DFT results

| formula | space group | system | method | a [Å] | b-axis lattice constant [Å] | lattice parameter c [Å] | ρ_calc [g/cc] | average nearest-neighbor distance ⟨d_NN⟩ [Å] | shortest C–neighbor distance in the first coordination shell [Å] |
|---|---|---|---|---|---|---|---|---|---|
| orthorhombic Ge₂Si₁₁C | Imm2 | biaxial ε_∥ = +0.8%, (100) plane | DFT (r2SCAN) | 3.784 | 3.744 | 37.65 | 2.903 | 2.294 | 2.117 |